formula; symmetry; functional; result
CrPd2Te6; C2/m; r²SCAN+rVV10; "saturation magnetization 0.13 T; electron spin polarisation at εF 21 %"
CuMnIn2Se4; I-42m; r²SCAN+rVV10; "saturation magnetization 0.25 T; electron spin polarisation at εF -53 %"
AlNb3Ru4; P4/mmm; r²SCAN; "saturation magnetization 0.064 T; electron spin polarisation at εF -5 %"
FeO6RaTe; P312; r²SCAN+U; saturation magnetization 0.33 T
AlMn3Pt12; P4/mmm; r²SCAN; "saturation magnetization 0.68 T; electron spin polarisation at εF 20 %"
AlFeNbNi; F-43m; r²SCAN; "saturation magnetization 0.44 T; electron spin polarisation at εF 99 %"
As2Eu2OSr2; I4/mmm; r²SCAN+rVV10; "saturation magnetization 0.89 T; electron spin polarisation at εF 87 %"
LiPa8S17; C2/m; r²SCAN; "saturation magnetization 0.14 T; electron spin polarisation at εF 100 %"
Co2Ni5Pt2; C2/m; r²SCAN; "saturation magnetization 0.93 T; electron spin polarisation at εF -73 %"
Ba2CoO6Te; P-3m1; r²SCAN; saturation magnetization 0.00 T
I6RbTiTl2; P1; r²SCAN+U+rVV10; saturation magnetization 0.027 T
CaLaSn; P4/nmm; r²SCAN; "saturation magnetization 0.12 T; electron spin polarisation at εF 90 %"